A random alloy of PbSe0.486Po0.514 (space group #225) was studied in HSE, where its calculated gap bowing equals -0.32 eV.